Computed values

We ran DFT (LDA) on Mn2ZrTiO6 in R3 (remark: not the ground state) and found that its total moment μ_tot is 10.0 μB per formula unit. We ran r2SCAN+rVV10 on Rb3YBr6 in P2_1/c and found that its total moment μ_tot is 0.00 μB per formula unit.